{"compound": "trigonal Cu5SeS4", "space_group": "P-3m1, #164", "method": "r2SCAN+rVV10", "unit cell volume [Å³]": 345.2, "number of formula units Z": 2}
{"compound": "orthorhombic Ba4PBr5", "space_group": "Immm, #71", "method": "MACE-MPA-0+D3(BJ) (machine-learned potential)", "unit cell volume [Å³]": 771.0, "number of formula units Z": 2}
{"compound": "trigonal PbZnSSe", "space_group": "P3m1, #156", "method": "DFT (PBEsol)", "unit cell volume [Å³]": 99.11, "number of formula units Z": 1}
{"compound": "P2-type sodium cobalt oxide", "method": "r2SCAN meta-GGA", "unit cell volume (Z = 2) [Å³]": 74.62, "volume per atom [Å³]": 9.328}
{"compound": "trigonal InAl2As2P", "space_group": "P3m1, #156", "method": "r2SCAN meta-GGA", "unit cell volume (Z = 1) [Å³]": 142.8}
{"compound": "cubic AlVRe2", "space_group": "F-43m, #216", "method": "MS2", "unit cell volume (Z = 4) [Å³]": 224.4}
{"compound": "AuBe5-type ZrCu5", "method": "DFT (PBE)", "unit cell volume (24 atoms) [Å³]": 330.5}
{"compound": "tetragonal CeRu2Si2", "space_group": "I4/mmm, #139", "method": "revPBE", "unit cell volume [Å³]": 173.3, "number of atoms in the cell": 10}
{"compound": "rutile tantalum dioxide", "space_group": "P42/mnm, #136", "method": "DFT (PBE)", "unit cell volume (Z = 2) [Å³]": 71.85}
{"compound": "Cu3Sb", "space_group": "Fm-3m", "method": "r2SCAN meta-GGA", "unit cell volume [Å³]": 234.9, "number of atoms in the cell": 16}
{"compound": "monoclinic Ta3S2", "space_group": "P2/c, #13", "method": "r2SCAN meta-GGA", "unit cell volume [Å³]": 370.0, "number of atoms in the cell": 20}
{"compound": "Mg2Cd2TeSe3", "space_group": "Cm", "method": "PET-OMAD-S (machine-learned potential)", "unit cell volume [Å³]": 917.3, "number of formula units Z": 4, "volume per atom [Å³]": 28.66}
{"compound": "tetragonal LuNaSSe", "space_group": "I41md, #109", "method": "DFT (PBE)", "unit cell volume (16 atoms) [Å³]": 368.8, "volume per atom [Å³]": 23.05}
{"compound": "LaPd2Al3", "space_group": "P6/mmm", "method": "HSE12s", "unit cell volume (Z = 1) [Å³]": 111.4}
{"compound": "tetragonal LiCu4Zn4", "space_group": "I4/mmm, #139", "method": "SevenNet-0 (machine-learned potential)", "unit cell volume (Z = 2) [Å³]": 233.5}
{"compound": "cubic PuGa3", "space_group": "Pm-3m, #221", "method": "DFT-LDA", "unit cell volume (Z = 1) [Å³]": 71.28, "volume per atom [Å³]": 17.82}
{"compound": "Hg4S3Te", "space_group": "Amm2", "method": "HISS", "unit cell volume [Å³]": 441.5, "number of formula units Z": 2}
{"compound": "Cr4AgZnSe8", "space_group": "F-43m", "method": "r2SCAN meta-GGA", "unit cell volume [Å³]": 1194, "number of atoms in the cell": 56}
{"compound": "orthorhombic RbFe2F7", "space_group": "Pmc21, #26", "method": "r2SCAN+U", "unit cell volume [Å³]": 289.8, "number of formula units Z": 2}
{"compound": "Pa2Os3Al9", "space_group": "Cmcm", "method": "r2SCAN meta-GGA", "unit cell volume (Z = 4) [Å³]": 928.5}
{"compound": "tetragonal aluminum vanadate", "space_group": "I-4m2, #119", "method": "CHGNet 0.3.0 (machine-learned potential)", "unit cell volume [Å³]": 126.1, "number of formula units Z": 2}
{"compound": "trigonal BaAg2S2", "space_group": "P-3m1, #164", "method": "DFT (PBEsol)", "unit cell volume [Å³]": 115.0, "number of atoms in the cell": 5}
{"compound": "monoclinic Hg2SiGeTe2", "space_group": "Pm, #6", "method": "DFT-LDA", "unit cell volume [Å³]": 146.3, "number of atoms in the cell": 6}
{"compound": "hcp nickel", "space_group": "P63/mmc, #194", "method": "WC", "unit cell volume (2 atoms) [Å³]": 20.78, "volume per atom [Å³]": 10.39}